Computed values

- MgAg4In2 (P63/mmc): r2SCAN (remark: metallic, and in good metals electrons carry most of the heat) longitudinal acoustic velocity 3.47 km s⁻¹, transverse sound velocity 1.52 km s⁻¹, average acoustic velocity 1.71 km s⁻¹, θD 189 K, minimum phonon thermal conductivity 0.50 W/(m·K)